Simulation summary

## hexagonal CoMnAs (P6̄2m, No. 189)
GGA-PBE results
unit cell volume: 115.6 Å³
number of formula units Z: 3

## tetragonal AgNiTi₄ (P4/mmm, No. 123)
r2SCAN+rVV10 results
unit cell volume: 93.76 Å³
number of atoms in the cell: 6
volume per atom: 15.63 Å³

## tetragonal SnLaO (P4/nmm, No. 129)
r²SCAN results
unit cell volume (6 atoms): 140.8 Å³
volume per atom: 23.46 Å³

## orthorhombic Ti₃BC₂ (Cmcm, No. 63)
r²SCAN results
unit cell volume (Z = 4): 250.1 Å³
volume per atom: 10.42 Å³

## triclinic HfNa₂Si₂O₇ (P1̄, No. 2)
r²SCAN results
unit cell volume: 296.9 Å³
number of formula units Z: 2

## monoclinic ordered K₀.₅Na₀.₅CN (C2/c, No. 15)
r²SCAN results
unit cell volume: 454.6 Å³
number of atoms in the cell: 24
volume per atom: 18.94 Å³

## cubic Cs₃TeO₄F (P4̄3m, No. 215)
r²SCAN results
unit cell volume: 236.1 Å³
number of atoms in the cell: 9
volume per atom: 26.23 Å³

## tetragonal BiCaRb₂I (P4/nmm, No. 129)
rev-vdW-DF2 results
unit cell volume: 457.2 Å³
number of atoms in the cell: 10
volume per atom: 45.72 Å³

## monoclinic Ti₂NpNa₃S₆ (C2/m, No. 12)
r²SCAN results
unit cell volume (Z = 2): 485.3 Å³
volume per atom: 20.22 Å³

## monoclinic Bi₂RbNaO₄ (C2, No. 5)
r²SCAN results
unit cell volume: 323.6 Å³
number of formula units Z: 2
volume per atom: 20.22 Å³

## rhombohedral HfGeS₂ (R3̄m, No. 166)
r2SCAN+SOC results
unit cell volume (hexagonal axes, Z = 3): 266.3 Å³

## orthorhombic Pb₄Te₂SSe (Pmmm, No. 47)
GGA-PBEsol results
unit cell volume: 243.9 Å³
number of formula units Z: 1

## orthorhombic InCd₂Ba₂ (Immm, No. 71)
GGA-PBEsol results
unit cell volume (Z = 2): 330.6 Å³

## rhombohedral InSmTeSe (R3m, No. 160)
GGA-PBEsol results
unit cell volume (hexagonal axes, Z = 3): 359.7 Å³

## hexagonal La₃N (P6₃/mcm, No. 193)
r2SCAN+rVV10 results
unit cell volume: 239.1 Å³
number of formula units Z: 2

## hexagonal cadmium telluride
Stillinger-Weber (force field) results
unit cell volume (4 atoms): 137.7 Å³

## monoclinic Sr₂Ba₂AsSe₂I (P2/m, No. 10)
B3LYP results
unit cell volume (8 atoms): 302.1 Å³

## tetragonal FeLiBr₄ (I4̄, No. 82)
HSE06 results
unit cell volume (Z = 2): 419.3 Å³
volume per atom: 34.94 Å³

## GeSi4C (Cm)
GGA-PBEsol results
unit cell volume: 199.8 Å³
number of formula units Z: 2

## InAl3Sb4 (P-43m)
r²SCAN results
unit cell volume: 246.7 Å³
number of atoms in the cell: 8
volume per atom: 30.84 Å³

## Na3YP6O18 (P312)
r²SCAN results
unit cell volume: 379.4 Å³
number of atoms in the cell: 28

## Ag2NiSn (P4/mmm)
MS-B86bl results
unit cell volume: 65.70 Å³
number of atoms in the cell: 4

## rhombohedral Si₃C (R3m, No. 160)
GGA-PBEsol results
unit cell volume (hexagonal axes, 12 atoms): 170.3 Å³

## Sc5Co (C2/m)
r²SCAN results
unit cell volume (12 atoms): 262.4 Å³

## tetragonal ZnCdSi₂As₄ (I4̄, No. 82)
LDA+U results
unit cell volume: 351.6 Å³
number of formula units Z: 2

## tetragonal Cu₅Cr (P4/mmm, No. 123)
r²SCAN results
remark: not the ground state; doubtful
unit cell volume: 68.48 Å³
number of formula units Z: 1

## monoclinic Sn₂UNa₃Se₆ (C2/m, No. 12)
r2SCAN+rVV10 results
unit cell volume (24 atoms): 625.2 Å³
volume per atom: 26.05 Å³

## C12H4CoS12 (P-1)
r2SCAN+rVV10 results
unit cell volume (Z = 2): 864.8 Å³

## monoclinic Sn₂BaLi₃ (C2/m, No. 12)
r²SCAN results
unit cell volume: 600.0 Å³
number of formula units Z: 4

## Cs3Bi2Br9 (P-3m1)
r2SCAN-L results
unit cell volume (Z = 1): 549.2 Å³
volume per atom: 39.23 Å³

## Mn4NiIr3 (I4/mmm)
LDA results
unit cell volume (16 atoms): 202.0 Å³

## tetragonal lithium scandate (LiScO₂) (I4₁/amd, No. 141)
GGA-PBEsol results
unit cell volume (Z = 4): 160.7 Å³